First-principles data

1. NaZr2(PO4)3 (R-3c, rhombohedral): r2SCAN meta-GGA phonon entropy at 50 K 25 J/(mol K), phonon entropy at 100 K 90 J/(mol K), phonon entropy at 200 K 218 J/(mol K), phonon entropy at 298 K 324 J/(mol K), phonon entropy at 600 K 567 J/(mol K), phonon entropy at 1000 K 776 J/(mol K)
2. Ag6GeF12 (R-3, rhombohedral): r2SCAN meta-GGA phonon entropy at 50 K 112 J/(mol K), phonon entropy at 100 K 262 J/(mol K), phonon entropy at 200 K 492 J/(mol K), phonon entropy at 298 K 654 J/(mol K), phonon entropy at 600 K 965 J/(mol K), phonon entropy at 1000 K 1203 J/(mol K)
3. rhombohedral Ca3SiO5 (R3m, rhombohedral): r2SCAN meta-GGA phonon entropy at 50 K 7.2 J/(mol K), phonon entropy at 100 K 36.0 J/(mol K), phonon entropy at 200 K 107.1 J/(mol K), phonon entropy at 298 K 167.4 J/(mol K), phonon entropy at 600 K 299.7 J/(mol K), phonon entropy at 1000 K 407.7 J/(mol K) [experiment: standard entropy = 168.6 J/(mol K) (hatrurite, 298 K)]
4. TiRhAs (Pnma): r2SCAN meta-GGA phonon entropy at 50 K 5.7 J/(mol K), phonon entropy at 100 K 25.2 J/(mol K), phonon entropy at 200 K 62.4 J/(mol K), phonon entropy at 298 K 89.1 J/(mol K), phonon entropy at 600 K 139.2 J/(mol K), phonon entropy at 1000 K 177.0 J/(mol K)
5. ZnAlCrS4 (Imma, orthorhombic): r2SCAN meta-GGA phonon entropy at 50 K 8.4 J/(mol K), phonon entropy at 100 K 37.8 J/(mol K), phonon entropy at 200 K 108.5 J/(mol K), phonon entropy at 298 K 165.2 J/(mol K), phonon entropy at 600 K 278.6 J/(mol K), phonon entropy at 1000 K 365.4 J/(mol K)
6. Fe2In2O7 (Fd-3m, cubic): r²SCAN+U phonon entropy at 50 K 21 J/(mol K), phonon entropy at 100 K 68 J/(mol K), phonon entropy at 200 K 166 J/(mol K), phonon entropy at 298 K 248 J/(mol K), phonon entropy at 600 K 418 J/(mol K), phonon entropy at 1000 K 553 J/(mol K)
7. Co(C2H8N2)(C2O4) (P-1, triclinic): r²SCAN+rVV10 phonon entropy at 50 K 15 J/(mol K), phonon entropy at 100 K 55 J/(mol K), phonon entropy at 200 K 137 J/(mol K), phonon entropy at 298 K 205 J/(mol K), phonon entropy at 600 K 376 J/(mol K), phonon entropy at 1000 K 549 J/(mol K)
8. AgCrTiS4 (I212121, orthorhombic): r2SCAN meta-GGA phonon entropy at 50 K 21.0 J/(mol K), phonon entropy at 100 K 63.0 J/(mol K), phonon entropy at 200 K 142.8 J/(mol K), phonon entropy at 298 K 202.3 J/(mol K), phonon entropy at 600 K 317.8 J/(mol K), phonon entropy at 1000 K 405.3 J/(mol K)